DFT results

Meep, on r²SCAN predicts that GeTe₂ (space group R3̄m, no. 166) has a wire-grid polarizer extinction ratio at 365 nm of 31.7 dB and a pass-axis transmittance of the wire grid at 365 nm of 65 %.

r2SCAN meta-GGA gives AgCaGe₂ (space group Pnma, no. 62) an Im ε_inter at ħω = 0.5 eV of 21, an Im ε_inter at ħω = 0.75 eV of 26, an Im ε_inter at ħω = 1 eV of 16, an Im ε_inter at ħω = 1.25 eV of 13, an Im ε_inter at ħω = 1.5 eV of 15 and an Im ε_inter at ħω = 2 eV of 15.

r2SCAN meta-GGA gives PbCd3S4 (space group Pm) (+0.75% biaxial strain in the (001) plane) a calculated VBM–CBM gap of 1.4 eV.

r2SCAN meta-GGA gives BaCa₅Sr₁₂ (space group C2/m, no. 12) a cohesive energy of 1.88 eV per atom and a calculated density of 2.40 g/cm³.

In experiments on Si3V5 (I4/mcm), the formation enthalpy is -462.6 kJ/mol (tetragonal). HSEsol predicts that tetragonal Si₃V₅ has a formation energy of -0.7 eV per atom.

r2SCAN meta-GGA predicts that Ca₂MnP₂ (space group Ibam, no. 72) has a magnetic moment of 0.0 μB per atom.

r2SCAN meta-GGA gives HfNiZn₂ (space group Cmcm, no. 63) an ω_p of 4.45 eV, a v_F,rms of 5.36 ×10⁵ m/s, a ρ·λ of 13.9 ×10⁻¹⁶ Ω m², a minimum plasma frequency of 1.90 eV, a max. plasma freq. of 5.48 eV and a ρ × λ (best axis) of 9.68 ×10⁻¹⁶ Ω m².

PBEsol+DMFT gives Au₂TiZn (space group P4/mmm, no. 123) (using the TiAu₂Al cell parameters) a maximum long-time d-shell magnetic moment in the paramagnetic phase of 0.581 μB, a largest instantaneous d-electron local moment of 1.734 μB and a mass enhancement m*/m of 1.484.